Mo2Nb [Fmmm, no. 69] by DFT (PBEsol) → lowest zone-centre optic mode frequency (negative when imaginary) 149.6 cm-1, isotropically averaged linear thermal expansion coefficient (TEC) at 300 K 5.207 ×10⁻⁶ K⁻¹, heat-capacity-weighted average of the mode Grüneisen parameters at 300 K 1.584, Cp at 300 K 71.04 J/(mol K), entropy (298.15 K) 85.59 J/(mol K)
SnSiO4 [Cmmm] by DFT (PBEsol) → lowest zone-centre optic mode frequency (negative when imaginary) 134.1 cm-1, isotropically averaged linear thermal expansion coefficient (TEC) at 300 K 4.322 ×10⁻⁶ K⁻¹, heat-capacity-weighted average of the mode Grüneisen parameters at 300 K 1.092, Cp at 300 K 102.60 J/(mol K), entropy (298.15 K) 85.38 J/(mol K)
TaSiAs [P4/nmm, no. 129] by DFT (PBEsol) → lowest zone-centre optic mode frequency (negative when imaginary) 93.70 cm-1, isotropically averaged linear thermal expansion coefficient (TEC) at 300 K 7.045 ×10⁻⁶ K⁻¹, in-plane (⊥ c) coefficient of linear thermal expansion at 300 K 7.206 ×10⁻⁶ K⁻¹, αc at 300 K 6.724 ×10⁻⁶ K⁻¹, heat-capacity-weighted average of the mode Grüneisen parameters at 300 K 1.567, Cp at 300 K 67.92 J/(mol K)
TaSi2C3 [P3m1, no. 156] by PET-OMAD-S (machine-learned potential) → lowest zone-centre optic mode frequency (negative when imaginary) 94.21 cm-1, isotropically averaged linear thermal expansion coefficient (TEC) at 300 K 2.284 ×10⁻⁶ K⁻¹, heat-capacity-weighted average of the mode Grüneisen parameters at 300 K 0.612, Cp at 300 K 95.88 J/(mol K), entropy (298.15 K) 82.74 J/(mol K)
CuTa3 [Pm-3n, no. 223] by r2SCAN meta-GGA → lowest zone-centre optic mode frequency (negative when imaginary) 64.89 cm-1, isotropically averaged linear thermal expansion coefficient (TEC) at 300 K 8.064 ×10⁻⁶ K⁻¹, heat-capacity-weighted average of the mode Grüneisen parameters at 300 K 1.918, Cp at 300 K 101.04 J/(mol K), entropy (298.15 K) 162.88 J/(mol K)
AlInS2 [I4/mcm, no. 140] by DFT (PBEsol) → lowest zone-centre optic mode frequency (negative when imaginary) 43.15 cm-1, isotropically averaged linear thermal expansion coefficient (TEC) at 300 K 20.48 ×10⁻⁶ K⁻¹, in-plane (⊥ c) coefficient of linear thermal expansion at 300 K 27.57 ×10⁻⁶ K⁻¹, αc at 300 K 6.320 ×10⁻⁶ K⁻¹, heat-capacity-weighted average of the mode Grüneisen parameters at 300 K 1.474, Cp at 300 K 91.16 J/(mol K)
Al2In2PAs3 [P-4m2, no. 115] by PET-OMAD-S (machine-learned potential) → lowest zone-centre optic mode frequency (negative when imaginary) 54.28 cm-1, isotropically averaged linear thermal expansion coefficient (TEC) at 300 K 3.596 ×10⁻⁶ K⁻¹, heat-capacity-weighted average of the mode Grüneisen parameters at 300 K 0.444, Cp at 300 K 182.16 J/(mol K), entropy (298.15 K) 257.12 J/(mol K)
alpha-B [R-3m, no. 166], under 5 GPa by DFT (PBEsol) → lowest zone-centre optic mode frequency (negative when imaginary) 488.8 cm-1, isotropically averaged linear thermal expansion coefficient (TEC) at 300 K 3.029 ×10⁻⁶ K⁻¹, in-plane (⊥ c) coefficient of linear thermal expansion at 300 K 3.229 ×10⁻⁶ K⁻¹, αc at 300 K 2.629 ×10⁻⁶ K⁻¹, heat-capacity-weighted average of the mode Grüneisen parameters at 300 K 0.855, Cp at 300 K 10.65 J/(mol K) [lab value: B (phase not stated) at ambient pressure: linear thermal expansion coefficient = 5 10⁻⁶/K (296 K, boron fibre, density 2.4 g/cm3), linear thermal expansion coefficient = 4.8 10⁻⁶/K (polycrystal, 298 to 573 K); B (rhombohedral, R-3m) at ambient pressure: heat capacity = 11.1 J/(mol K); B (β, R-3m) at ambient pressure: linear thermal expansion coefficient = 5 10⁻⁶/K (273 to 373 K); B (β, rhombohedral, R-3m) at ambient pressure: Grüneisen parameter = 1 (high-temperature value, thermal expansion)]
SiSSe [I2_12_12_1, no. 24] by r2SCAN meta-GGA → lowest zone-centre optic mode frequency (negative when imaginary) 72.88 cm-1, isotropically averaged linear thermal expansion coefficient (TEC) at 300 K 10.07 ×10⁻⁶ K⁻¹, heat-capacity-weighted average of the mode Grüneisen parameters at 300 K 0.539, Cp at 300 K 64.02 J/(mol K), entropy (298.15 K) 82.02 J/(mol K)
PbSnGe2 [P-4m2, no. 115] by DFT (PBEsol) → lowest zone-centre optic mode frequency (negative when imaginary) 32.84 cm-1, isotropically averaged linear thermal expansion coefficient (TEC) at 300 K 5.987 ×10⁻⁶ K⁻¹, heat-capacity-weighted average of the mode Grüneisen parameters at 300 K 0.628, Cp at 300 K 96.36 J/(mol K), entropy (298.15 K) 169.28 J/(mol K)
CuLaMgP2 [P3m1, no. 156] by PET-OMAD-S (machine-learned potential) → lowest zone-centre optic mode frequency (negative when imaginary) 96.88 cm-1, isotropically averaged linear thermal expansion coefficient (TEC) at 300 K 16.93 ×10⁻⁶ K⁻¹, in-plane (⊥ c) coefficient of linear thermal expansion at 300 K 11.16 ×10⁻⁶ K⁻¹, αc at 300 K 28.46 ×10⁻⁶ K⁻¹, heat-capacity-weighted average of the mode Grüneisen parameters at 300 K 2.067, Cp at 300 K 118.40 J/(mol K)
GaInPAs [Pmm2, no. 25] by PET-OMAD-S (machine-learned potential) → lowest zone-centre optic mode frequency (negative when imaginary) 65.55 cm-1, isotropically averaged linear thermal expansion coefficient (TEC) at 300 K 4.872 ×10⁻⁶ K⁻¹, heat-capacity-weighted average of the mode Grüneisen parameters at 300 K 0.590, Cp at 300 K 92.28 J/(mol K), entropy (298.15 K) 134.04 J/(mol K)
Sn3HfO8 [C2/m, no. 12] by r2SCAN meta-GGA → lowest zone-centre optic mode frequency (negative when imaginary) 100.7 cm-1, isotropically averaged linear thermal expansion coefficient (TEC) at 300 K 3.117 ×10⁻⁶ K⁻¹, heat-capacity-weighted average of the mode Grüneisen parameters at 300 K 0.781, Cp at 300 K 223.9 J/(mol K), entropy (298.15 K) 214.0 J/(mol K)
tetragonal PdBi2 by DFT (PBEsol) → lowest zone-centre optic mode frequency (negative when imaginary) 42.20 cm-1, isotropically averaged linear thermal expansion coefficient (TEC) at 300 K 17.89 ×10⁻⁶ K⁻¹, in-plane (⊥ c) coefficient of linear thermal expansion at 300 K 17.28 ×10⁻⁶ K⁻¹, αc at 300 K 19.09 ×10⁻⁶ K⁻¹, heat-capacity-weighted average of the mode Grüneisen parameters at 300 K 2.044, Cp at 300 K 77.31 J/(mol K)
TiMo2 [Fmmm] by DFT (PBEsol) → lowest zone-centre optic mode frequency (negative when imaginary) 156.4 cm-1, isotropically averaged linear thermal expansion coefficient (TEC) at 300 K 6.115 ×10⁻⁶ K⁻¹, heat-capacity-weighted average of the mode Grüneisen parameters at 300 K 1.525, Cp at 300 K 72.00 J/(mol K), entropy (298.15 K) 86.73 J/(mol K)
BaP [C2/m, no. 12] by DFT (PBEsol) → lowest zone-centre optic mode frequency (negative when imaginary) 80.05 cm-1, isotropically averaged linear thermal expansion coefficient (TEC) at 300 K 15.24 ×10⁻⁶ K⁻¹, heat-capacity-weighted average of the mode Grüneisen parameters at 300 K 1.331, Cp at 300 K 48.10 J/(mol K), entropy (298.15 K) 77.38 J/(mol K)
SrMg3O4 [Cmmm] by r2SCAN meta-GGA → lowest zone-centre optic mode frequency (negative when imaginary) 132.0 cm-1, isotropically averaged linear thermal expansion coefficient (TEC) at 300 K 17.01 ×10⁻⁶ K⁻¹, heat-capacity-weighted average of the mode Grüneisen parameters at 300 K 2.379, Cp at 300 K 167.44 J/(mol K), entropy (298.15 K) 157.12 J/(mol K)
Hf2CuSb3 [P-4m2, no. 115] by DFT (PBEsol) → lowest zone-centre optic mode frequency (negative when imaginary) 63.21 cm-1, isotropically averaged linear thermal expansion coefficient (TEC) at 300 K 11.19 ×10⁻⁶ K⁻¹, heat-capacity-weighted average of the mode Grüneisen parameters at 300 K 1.858, Cp at 300 K 150.18 J/(mol K), entropy (298.15 K) 243.90 J/(mol K)
Ga3Pd2Ca [P6/mmm, no. 191] by DFT (PBEsol) → lowest zone-centre optic mode frequency (negative when imaginary) 58.41 cm-1, isotropically averaged linear thermal expansion coefficient (TEC) at 300 K 15.20 ×10⁻⁶ K⁻¹, in-plane (⊥ c) coefficient of linear thermal expansion at 300 K 19.27 ×10⁻⁶ K⁻¹, αc at 300 K 7.078 ×10⁻⁶ K⁻¹, heat-capacity-weighted average of the mode Grüneisen parameters at 300 K 1.993, Cp at 300 K 149.70 J/(mol K)
PtSnSe4 [Imma, no. 74] by r2SCAN meta-GGA → lowest zone-centre optic mode frequency (negative when imaginary) 60.00 cm-1, isotropically averaged linear thermal expansion coefficient (TEC) at 300 K 6.928 ×10⁻⁶ K⁻¹, heat-capacity-weighted average of the mode Grüneisen parameters at 300 K 0.550, Cp at 300 K 142.86 J/(mol K), entropy (298.15 K) 214.26 J/(mol K)
V2MoRu [Fm-3m] by r2SCAN meta-GGA → lowest zone-centre optic mode frequency (negative when imaginary) 198.7 cm-1, isotropically averaged linear thermal expansion coefficient (TEC) at 300 K 6.066 ×10⁻⁶ K⁻¹, heat-capacity-weighted average of the mode Grüneisen parameters at 300 K 1.703, Cp at 300 K 92.80 J/(mol K), entropy (298.15 K) 103.76 J/(mol K)
GaAlTe3 [R32] by PET-OMAD-S (machine-learned potential) → lowest zone-centre optic mode frequency (negative when imaginary) 41.66 cm-1, isotropically averaged linear thermal expansion coefficient (TEC) at 300 K 13.11 ×10⁻⁶ K⁻¹, heat-capacity-weighted average of the mode Grüneisen parameters at 300 K 1.476, Cp at 300 K 122.25 J/(mol K), entropy (298.15 K) 210.20 J/(mol K)
In5P2As2Sb [Imm2, no. 44] by r2SCAN meta-GGA → lowest zone-centre optic mode frequency (negative when imaginary) 37.80 cm-1, isotropically averaged linear thermal expansion coefficient (TEC) at 300 K 4.490 ×10⁻⁶ K⁻¹, heat-capacity-weighted average of the mode Grüneisen parameters at 300 K 0.574, Cp at 300 K 234.8 J/(mol K), entropy (298.15 K) 375.9 J/(mol K)
CaSnTi2O6 [Amm2] by r2SCAN meta-GGA → lowest zone-centre optic mode frequency (negative when imaginary) 107.2 cm-1, isotropically averaged linear thermal expansion coefficient (TEC) at 300 K 7.056 ×10⁻⁶ K⁻¹, heat-capacity-weighted average of the mode Grüneisen parameters at 300 K 0.673, Cp at 300 K 194.9 J/(mol K), entropy (298.15 K) 197.4 J/(mol K)
InScN2 [Cmmm, no. 65] by PET-OMAD-S (machine-learned potential) → lowest zone-centre optic mode frequency (negative when imaginary) 114.0 cm-1, isotropically averaged linear thermal expansion coefficient (TEC) at 300 K 9.770 ×10⁻⁶ K⁻¹, heat-capacity-weighted average of the mode Grüneisen parameters at 300 K 1.889, Cp at 300 K 82.48 J/(mol K), entropy (298.15 K) 82.24 J/(mol K)
Hf3N4 [C2/m, no. 12] by DFT (PBEsol) → lowest zone-centre optic mode frequency (negative when imaginary) 92.65 cm-1, isotropically averaged linear thermal expansion coefficient (TEC) at 300 K 5.824 ×10⁻⁶ K⁻¹, heat-capacity-weighted average of the mode Grüneisen parameters at 300 K 1.527, Cp at 300 K 132.86 J/(mol K), entropy (298.15 K) 142.03 J/(mol K)
Al2Ga2N3P [Cmm2, no. 35] by DFT (PBEsol) → lowest zone-centre optic mode frequency (negative when imaginary) 148.4 cm-1, isotropically averaged linear thermal expansion coefficient (TEC) at 300 K 4.439 ×10⁻⁶ K⁻¹, heat-capacity-weighted average of the mode Grüneisen parameters at 300 K 0.848, Cp at 300 K 148.16 J/(mol K), entropy (298.15 K) 135.44 J/(mol K)
NiAs-type BaO [P63/mmc] by r2SCAN meta-GGA → lowest zone-centre optic mode frequency (negative when imaginary) 79.47 cm-1, isotropically averaged linear thermal expansion coefficient (TEC) at 300 K 15.05 ×10⁻⁶ K⁻¹, in-plane (⊥ c) coefficient of linear thermal expansion at 300 K 15.63 ×10⁻⁶ K⁻¹, αc at 300 K 13.90 ×10⁻⁶ K⁻¹, heat-capacity-weighted average of the mode Grüneisen parameters at 300 K 1.800, Cp at 300 K 47.50 J/(mol K) [lab value: BaO (B1, Fm-3m): linear thermal expansion coefficient = 17.8 10⁻⁶/K (293 to 1148 K); BaO (cubic, Fm-3m): linear thermal expansion coefficient = 17.8 10⁻⁶/K; BaO (rock salt, Fm-3m): Grüneisen parameter = 1.555 (280 K), heat capacity = 45.42 J/(mol K) (298 K)]
SiO2 [Pna2_1, no. 33] by DFT (PBEsol) → lowest zone-centre optic mode frequency (negative when imaginary) 92.62 cm-1, isotropically averaged linear thermal expansion coefficient (TEC) at 300 K 20.24 ×10⁻⁶ K⁻¹, heat-capacity-weighted average of the mode Grüneisen parameters at 300 K 0.601, Cp at 300 K 45.81 J/(mol K), entropy (298.15 K) 46.47 J/(mol K) [lab value: SiO2 (alpha, P3121): standard entropy = 41.84 J/(mol K) (298 K); SiO2 (amorphous): linear thermal expansion coefficient = 0.5 10⁻⁶/K (298 K); SiO2 (quartz α): heat capacity = 44.43 J/(mol K); SiO2 (quartz, P3121): Grüneisen parameter = 0.66]
AlGa2P2Sb [Cm, no. 8] by r2SCAN meta-GGA → lowest zone-centre optic mode frequency (negative when imaginary) 80.40 cm-1, isotropically averaged linear thermal expansion coefficient (TEC) at 300 K 4.773 ×10⁻⁶ K⁻¹, heat-capacity-weighted average of the mode Grüneisen parameters at 300 K 0.669, Cp at 300 K 133.02 J/(mol K), entropy (298.15 K) 168.96 J/(mol K)
half-Heusler SnRhTa by r2SCAN meta-GGA → lowest zone-centre optic mode frequency (negative when imaginary) 161.3 cm-1, isotropically averaged linear thermal expansion coefficient (TEC) at 300 K 6.087 ×10⁻⁶ K⁻¹, heat-capacity-weighted average of the mode Grüneisen parameters at 300 K 1.643, Cp at 300 K 71.46 J/(mol K), entropy (298.15 K) 100.05 J/(mol K)
AgBaP [P-6m2, no. 187] by DFT (PBEsol) → lowest zone-centre optic mode frequency (negative when imaginary) 97.72 cm-1, isotropically averaged linear thermal expansion coefficient (TEC) at 300 K 14.62 ×10⁻⁶ K⁻¹, in-plane (⊥ c) coefficient of linear thermal expansion at 300 K 12.04 ×10⁻⁶ K⁻¹, αc at 300 K 19.78 ×10⁻⁶ K⁻¹, heat-capacity-weighted average of the mode Grüneisen parameters at 300 K 1.610, Cp at 300 K 73.17 J/(mol K)